Computed values

Formula	Space group	Case	Theory	Remark	Result
AgZnAsO4	I-4	-	PBEsol+D3	doubtful: it includes the strain energy of another functional's geometry	enthalpy of formation -1.06 eV/atom
CaZr$_4$S$_8$	R-3m	-	DFT-r2SCAN	-	width of the hyperbolic region 0.68 eV; average interband contribution to Im(ε) in the 800–2500 nm range 0.93
Nb$_3$B$_4$	Immm	at 600 K	DFT-r2SCAN	-	wavenumber below which vibrational modes carry 50% of the heat current 161 cm^-1; wavenumber below which vibrational modes carry 90% of the heat current 224 cm^-1
InGa$_4$P$_4$Sb	R3m	+6.75% shear strain between [11-20] and [1-100]	SG4	-	energy relative to the unstrained structure 12.92 meV/atom; stress in shear 2.670 GPa
EuMn2Sb2	P3m1	-	MACE-MPA-0 (machine-learned potential)	-	lowest optical phonon frequency at Γ (imaginary shown as negative) 51.42 cm^-1
HfMn$_3$P$_2$	I4mm	-	DFT-HSE06	doubtful; without LO-TO splitting	highest-frequency Γ mode without LO–TO splitting 356 cm^-1
ZrCuGe$_2$	P4/nmm	-	DFT-r2SCAN	-	direction-averaged coefficient of linear thermal expansion (CLTE) at 300 K 11.1 ×10⁻⁶ K⁻¹; mean CLTE, 300 K to 1000 K 11.6 ×10⁻⁶ K⁻¹; full-QHA average linear expansion coefficient α at 300 K 11.8 ×10⁻⁶ K⁻¹; average Gruneisen parameter at 300 K 1.72; thermal pressure coefficient at 300 K 4.1 MPa/K; ZPE-induced relative change in equilibrium volume 0.42 % of volume
Sn$_3$Mn$_3$Se$_2$Te$_4$	P3m1	-	DFT-PBEsol	-	enthalpy of formation 0.03 eV/atom
Ti$_2$WGa	P4/mmm	-	DFT-r2SCAN	metallic, and in good metals electrons carry most of the heat	K/G 2.04; longitudinal sound velocity 5.37 km s⁻¹; shear sound velocity 2.92 km s⁻¹; average sound velocity 3.26 km s⁻¹; θ$_{Debye}$ 386 K; theoretical minimum κ$_L$ 0.99 W/m·K
NbO$_2$	I4$_1$/a	negative charge carriers (e⁻)	r²SCAN + SOC	The undoped crystal's own electrons and holes change the coefficient by 10 μV/K or more up to 10¹⁹ per cm³ at 600 K and up to 10²⁰ at 900 K, and the second set's often at heavier doping and lower temperature too. Those values hang on the gap, and on giving electrons and holes the same relaxation time. r2SCAN usually makes a gap too narrow. HSE06 gives these bands a gap of 1.27 eV	Seebeck coefficient at 300 K and a carrier concentration of 1e+18 cm⁻³ -536 μV/K; Seebeck coefficient at 300 K and a carrier concentration of 1e+19 cm⁻³ -343 μV/K; Seebeck coefficient at 300 K and a carrier concentration of 1e+20 cm⁻³ -177 μV/K; Seebeck coefficient at 300 K and a carrier concentration of 1e+21 cm⁻³ -59 μV/K
LiCuIn$_2$Te$_4$	I-4	-	HSEsol	-	enthalpy of formation -0.56 eV/atom
CsZnAuS$_2$	Cmme	-	r²SCAN+rVV10	-	enthalpy of formation -0.94 eV/atom
Ni$_5$Pt$_6$Ge	Immm	-	r²SCAN + SOC	-	spin-only saturation magnetization μ₀M_s 0.43 T
BiVO$_4$	I4$_1$/a	on the lattice of YVO4	DFT-HSE06	-	lowest optical phonon frequency at Γ (imaginary shown as negative) 90.00 cm^-1
Li$_2$Mg$_{12}$ScAlO$_{16}$	Pmmm	-	r²SCAN+rVV10	-	max. AOFM for longitudinal acoustic waves 0.34 10⁻¹⁵ s³/kg; largest Brillouin scattering figure of merit n⁷p²/ρv 0.5 10⁻⁹ m² s/kg; dn_avg/dP -0.99 10⁻³ per GPa; maximum stress-optic coefficient 2.46 per TPa
YAgSi$_2$	Cmcm	-	DFT-r2SCAN	-	L* value 77; CIELAB a* 1; CIELAB b* 2; colour coordinate C* (CIELAB) 2
(111) B2 W$_{0.5}$Mo$_{0.5}$ surface	-	terminated by half a layer of Mo, with W beneath	DFT-r2SCAN	-	electron work function 4.02 eV
Sc$_4$In$_3$AlN$_8$	R3m	-	DFT-HSE06	-	theoretical maximum gap around the Fermi energy 2.178 eV; theoretical HOMO-LUMO gap 2.178 eV
LaBi$_5$O$_9$	Cm	-	r²SCAN + SOC	-	spin-splitting energy ΔE (VB) 0.00 meV; conduction band spin-splitting energy 23 meV; conduction-band spin-splitting coefficient α 0.12 eV Å
cubic Cu$_3$NbSe$_4$(110) on top of tetragonal InGaSb$_2$(100) [zincblende (110)]	-	-	r²SCAN+rVV10 with HSE06 band edges	-	VBO (film − the substrate) -1.09 eV; CBO (film − the substrate) 0.94 eV
K2UGeO6	P42/m	-	DFT-r2SCAN	-	highest polar longitudinal optical phonon frequency 870 cm^-1
NaLi$_2$ZnF$_6$	C2/c	-	DFT-r2SCAN	-	d$_{NN}$(Li–F) 1.84 Å; d$_{NN}$(Zn–F) 1.85 Å; d$_{NN}$(Na–F) 2.24 Å
La2InGe2	Pbam	-	DFT-r2SCAN	-	average volume of lanthanum atoms by Bader partitioning 24.4 Å3; average volume of indium atoms by Bader partitioning 32.6 Å3; average volume of germanium atoms by Bader partitioning 25.8 Å3
Ga in place of Ge or Si at the interface of Ge on Si0.25Ge0.75(001)	-	1.59×10¹⁴ per cm²	DFT-HSE06	the alloy is an ordered stand-in	E$_{seg}$ (relative to bulk Si$_{0.25}$Ge$_{0.75}$) -0.10 eV; ΔE$_{seg}$ (bulk Ge → interface) 0.04 eV; dopant energy in bulk Ge relative to bulk Si$_{0.25}$Ge$_{0.75}$ -0.14 eV